r2SCAN+rVV10 gives SnRhSr [P4/nmm] a convex hull distance ΔE_hull of 17 meV per atom, an E_coh of 4.43 eV atom⁻¹, an electronic DOS g(EF) of 0.66 per eV per atom, an unrenormalized Sommerfeld coefficient γ0 of 4.65 mJ/(mol K²), a volumetric mass density of 6.74 g/cm^3 and a formation energy with SOC of -0.681 eV atom⁻¹.

DFT (r2SCAN) predicts that WSi [P4/nmm] has a convex hull distance ΔE_hull of 6 meV per atom, an E_coh of 6.55 eV atom⁻¹, an electronic DOS g(EF) of 0.19 per eV per atom, an unrenormalized Sommerfeld coefficient γ0 of 0.90 mJ/(mol K²), a volumetric mass density of 12.58 g/cm^3 and a formation energy with SOC of -0.213 eV atom⁻¹.